Simulation summary

With r2SCAN+rVV10, we obtain for glassy silicon aluminum zirconium oxynitride (Si0.69Al0.2Zr0.11O1.135N0.51) (remark: a learned potential made the glass) an average Born effective charge of Al of 2.80 e, an average Born effective charge of N of -2.23 e, an average Born effective charge of O of -1.90 e, an average Born effective charge of Si of 3.28 e and an average Born effective charge of Zr of 4.33 e.